1. Tc4Os3Al (space group P-1, triclinic): r2SCAN meta-GGA ρ_calc 14.59 g/cc, signed distance to the hull of all other phases (positive above) 55 meV per atom, E_coh per atom 6.80 eV atom⁻¹, DOS(EF) 0.62 per eV per atom
2. K2ZnSnTe4 (space group I-42m, tetragonal): r2SCAN meta-GGA ρ_calc 4.75 g/cc, signed distance to the hull of all other phases (positive above) -3 meV per atom, E_coh per atom 2.72 eV atom⁻¹
3. Cu3MgSi4O12 (space group P21): r²SCAN+U ρ_calc 4.01 g/cc, signed distance to the hull of all other phases (positive above) 31 meV per atom
4. HoGaBr6 (space group R-3m, rhombohedral): r²SCAN+rVV10 ρ_calc 3.41 g/cc, signed distance to the hull of all other phases (positive above) 147 meV per atom